Calculated properties

compound, space group, functional, result
PtBeSi, Pnma, r2SCAN, unit cell volume 151.3 Å³; number of formula units Z 4
SrAg₂SiSe₄, I222, r2SCAN+rVV10, unit cell volume (Z = 2) 393.1 Å³; volume per atom 24.57 Å³